Simulation summary

yttrium copper telluride (Y4CuTe4) (space group Pnma) was studied in r2SCAN meta-GGA, where its unit cell volume equals 1017 Å³ and its number of atoms in the cell equals 36.

FeBr2 (space group P42/mnm) was studied in vdW-DF-C09 (remark: not the ground state), where its cell volume equals 138.7 Å³ and its number of formula units Z equals 2.

Ba3Ag4Au4 (space group Immm) was studied in r2SCAN meta-GGA, where its unit cell volume (Z = 2) equals 594.7 Å³.

indium telluride (In3Te) (space group P4/mmm) was studied in r²SCAN+rVV10, where its volume of the conventional unit cell (Z = 1) equals 111.9 Å³.

cobalt palladium silicide (CoPdSi2) (space group P21) was studied in PET-OMat-S (machine-learned potential), where its volume of the unit cell equals 100.7 Å³ and its number of atoms in the cell equals 8.

Within r2SCAN meta-GGA, Ag2 Cr1 I1 O6 (space group R3) is found to have a cell volume (hexagonal axes) of 389.4 Å³ and a number of formula units Z of 3.

Within r²SCAN+rVV10, barium titanium oxide (BaTiO3) (space group Cmcm) is found to have a unit-cell volume of 528.4 Å³ and a number of atoms in the cell of 40.

barium manganese silicide (Ba2MnSi3) (space group Fmmm) was studied in HSE06 hybrid DFT, where its cell volume (Z = 8) equals 1292 Å³ and its volume per atom equals 26.92 Å³.